Computed values

r2SCAN predicts that Ti5WIr4 in P4/mmm has an electric field gradient V_zz at W of 24.0 ×10²¹ V/m² and an asymmetry parameter of the electric field gradient at W of 0.00. r2SCAN+rVV10 gives ReBr2Cl3 in P-1 a local magnetic moment on Re of 1.20 Bohr magnetons. r2SCAN with spin–orbit coupling predicts that electrons in the conduction band of NaP15 in P-1 has a thermopower at room temperature for a doping level of 1e+18 cm⁻³ of -562 uV/K, a thermopower at room temperature for a doping level of 1e+19 cm⁻³ of -364 uV/K, a thermopower at room temperature for a doping level of 1e+20 cm⁻³ of -174 uV/K and a thermopower at room temperature for a doping level of 1e+21 cm⁻³ of -43 uV/K. Stillinger-Weber (force field) predicts that Cd5ZnSeS3Te2 in Cm has a compression modulus of 57 GPa. HSE06 gives a complex of Ta substituting for Hf and Sr substituting for Hf in HfZrO4 in Pc (ordered arrangement of the alloy atoms) a net magnetic moment of the defect with charge -1 of 0 Bohr magnetons and a net magnetic moment of the defect with charge -2 of 1 Bohr magnetons. r2SCAN+rVV10 gives Cs3Bi2Br6Cl3 in P-3m1 a m_n* parallel to the (001) plane of 0.36 m₀ and an electron m* (∥ c) of 0.78 m₀. r2SCAN+U predicts that CrMoO3 in R-3 has a number of electrons in occupied 3d states per Cr atom of 4.1, a DOS-weighted average of E − E_VBM over occupied Cr 3d states of -2.51 eV, a number of electrons in occupied 4d states per Mo atom of 4.1, a DOS-weighted average of E − E_VBM over occupied Mo 4d states of -2.80 eV, a number of electrons in occupied 2p states per O atom of 5.0 and a DOS-weighted average of E − E_VBM over occupied O 2p states of -4.06 eV. r2SCAN+rVV10 predicts that a film of fcc Ag (111) on α-CdP2 (110) (remark: this method failed a lab check: work of separation) has an interfacial work of separation of 1.13 J m⁻². HSE06 with spin–orbit coupling gives p-type conduction in RhAsTe in P213 a thermopower at room temperature for a doping level of 1e+18 cm⁻³ of 502 uV/K, a thermopower at room temperature for a doping level of 1e+19 cm⁻³ of 308 uV/K, a thermopower at room temperature for a doping level of 1e+20 cm⁻³ of 146 uV/K and a thermopower at room temperature for a doping level of 1e+21 cm⁻³ of 50 uV/K. PET-OMAD-S (machine-learned potential) gives Y4PAsSb2 in P2/m (remark: without LO-TO splitting) a highest-frequency Γ mode without LO–TO splitting of 256 cm⁻¹. r2SCAN gives Y2FeSi4 in Amm2 a shear modulus of 60.1 GPa, a Young's modulus (Y) of 146 GPa, a transverse contraction ratio of 0.21, a density of 4.53 g/cm³, a bulk modulus of 80.5 GPa and a universal anisotropy index A^U of 0.65. HSE06 predicts that the Zn3BeSe4 (001) surface in I-42m (terminated by a half-occupied layer of Zn, with 2 Se beneath, from the bulk band edges) has a surface EA of 2.91 eV. r2SCAN+rVV10 with HSE06 band edges gives Ir(111) on ZrO2(001) (tetragonal zirconia structure) an electron Schottky barrier of 1.95 eV. r2SCAN gives Ba4Rh2Ag5 in P2/m a Rh–Rh nearest-neighbor distance of 2.54 angstrom, a nearest-neighbour Rh–Ag distance of 2.75 angstrom, an Ag–Ag nearest-neighbor distance of 2.91 angstrom and a nearest-neighbour Ba–Rh distance of 3.21 angstrom. r2SCAN gives strontium vanadate fluorapatite (Sr5V3O12F) a shear modulus of 34.3 GPa, a Young's modulus (Y) of 89.4 GPa, a transverse contraction ratio of 0.30, a density of 4.13 g/cm³, a bulk modulus of 75.6 GPa and a universal anisotropy index A^U of 0.16. In the lab, it shows a Young's modulus of 120 GPa (single crystal). PBEsol predicts that Ge5SnS5Se in P3m1 ((10-10) plane strained biaxially by -4.5%, remaining dimensions unchanged) has a strain energy E_s of 38.97 meV/atom and an average in-plane stress (σ_xx + σ_yy)/2 (tensile > 0) of -7.704 GPa.